cubic Nb-W compound NbW (space group Pm-3m) | r2SCAN+D3(BJ) | conventional cell volume: 33.21 Å³ | number of atoms in the cell: 2
Pd3InCu2 (space group P-3m1) | HSEsol+SOC | volume of the unit cell (6 atoms): 88.47 Å³
cubic dysprosium aluminum oxide Dy$_{6}$Al$_{2}$O (space group Fm-3m) | PBEsol | cell volume: 842.8 Å³ | number of atoms in the cell: 36
CsBaHf6N9 (space group P1) | r2SCAN | unit cell volume: 259.9 Å³ | number of atoms in the cell: 17 | volume per atom: 15.29 Å³
rhombohedral NaBrF$_{2}$ (space group R-3m) | WC | unit cell volume (hexagonal axes): 225.7 Å³ | number of atoms in the cell: 12
monoclinic Sn$_{2}$CGe (space group Cm) | r2SCAN | unit cell volume: 523.6 Å³ | number of formula units Z: 6
monoclinic molybdenum rhenium sulfide MoReS$_{4}$ (space group C2/m) | PBE+D3(BJ) | unit cell volume (24 atoms): 408.4 Å³
monoclinic strontium scandium phosphide Sr$_{3}$Sc$_{2}$P$_{4}$ (space group C2/c) | r2SCAN | volume of the unit cell (Z = 4): 998.6 Å³
Pt3CuAl2 (space group P3m1) | HSE06 | cell volume: 88.29 Å³ | number of atoms in the cell: 6 | volume per atom: 14.71 Å³
Pd2Se3 (space group C2/m) | r2SCAN | cell volume: 432.4 Å³ | number of atoms in the cell: 20 | volume per atom: 21.62 Å³
orthorhombic lithium beryllium oxide Li$_{2}$Be$_{2}$O$_{3}$ (space group Pnnm) | r2SCAN | conventional cell volume (Z = 2): 101.6 Å³
hexagonal Nb-Cu compound Nb$_{4}$Cu$_{3}$ (space group P6/mmm) | PET-MAD-S 1.6 (machine-learned potential) | cell volume V (7 atoms): 107.1 Å³
Ca2ZrO4 (space group Pmc21) | r2SCAN | conventional cell volume: 367.6 Å³ | number of atoms in the cell: 28 | volume per atom: 13.13 Å³
rhombohedral Hg$_{2}$Mg$_{5}$S$_{4}$Se$_{3}$ (space group R3m) | r2SCAN | volume of the conventional unit cell (hexagonal axes, Z = 3): 1054 Å³
tetragonal Sc-Co-Pb compound Sc$_{2}$Co$_{2}$Pb (space group P4/mbm) | r2SCAN | cell volume: 178.5 Å³ | number of atoms in the cell: 10 | volume per atom: 17.85 Å³
orthorhombic tungsten cobalt boride W$_{2}$CoB$_{2}$ (space group Immm) | PET-OMAD-S (machine-learned potential) | unit cell volume (10 atoms): 100.9 Å³
tetragonal Y-Cu-Zn compound Y$_{2}$CuZn (space group P4/mmm) | MACE-MPA-0 (machine-learned potential) | unit-cell volume (4 atoms): 88.55 Å³ | volume per atom: 22.14 Å³
tetragonal zirconium vanadium cobalt silicide ZrVCoSi$_{2}$ (space group I-4m2) | SevenNet-0 (machine-learned potential) | volume of the conventional unit cell: 146.1 Å³ | number of atoms in the cell: 10
orthorhombic scandium zirconium nitride ScZr$_{2}$N (space group Cmmm) | r2SCAN+SOC | unit cell volume: 146.2 Å³ | number of formula units Z: 2
orthorhombic Co-Cu-Al compound CoCu$_{2}$Al (space group Immm) | PET-OMat-S (machine-learned potential) | unit cell volume: 95.37 Å³ | number of formula units Z: 2
anatase-type SnO2 (space group I41/amd) | rigid-ion Morse (force field) | unit cell volume (Z = 4): 158.7 Å³ | volume per atom: 13.23 Å³
tetragonal potassium lithium scandium chloride K$_{2}$LiScCl$_{6}$ (space group I4/m) | r2SCAN+rVV10 | unit cell volume: 482.5 Å³ | number of atoms in the cell: 20
γ-Si3N4 (space group Fd-3m) | PBEsol | unit cell volume: 464.3 Å³ | number of atoms in the cell: 56 | volume per atom: 8.292 Å³
monoclinic Bi$_{3}$SbSeTe$_{5}$ (space group Cm) | PBE+D3 | unit cell volume (20 atoms): 669.8 Å³
trigonal palladium silicide Pd$_{3}$Si$_{2}$ (space group P-3m1) | MS-PBEl | volume of the unit cell (Z = 1): 74.28 Å³
monoclinic CuAg$_{3}$Sb$_{4}$S$_{8}$ (space group Pm) | r2SCAN | volume of the unit cell (16 atoms): 368.4 Å³
rhombohedral lithium neptunium oxide Li$_{8}$NpO$_{6}$ (space group R-3) | r2SCAN | cell volume V (hexagonal axes): 433.4 Å³ | number of formula units Z: 3 | volume per atom: 9.630 Å³
hexagonal Sc$_{4}$InC$_{2}$S (space group P-6m2) | r2SCAN | cell volume V: 136.4 Å³ | number of atoms in the cell: 8
Ir4Ga3Ge (space group P4/mmm) | r2SCAN | volume of the unit cell: 112.2 Å³ | number of atoms in the cell: 8
trigonal Cd$_{2}$PtTe$_{2}$Br$_{4}$ (space group P-3m1) | vdW-DF3-opt2 | cell volume (Z = 1): 254.6 Å³
monoclinic AlInSi$_{2}$S$_{6}$ (space group Cm) | HSE06+D3(BJ) | volume of the unit cell: 400.6 Å³ | number of formula units Z: 2
orthorhombic Ti-Ta-Rh compound TiTaRh (space group Cmcm) | r2SCAN | unit cell volume: 190.6 Å³ | number of formula units Z: 4 | volume per atom: 15.88 Å³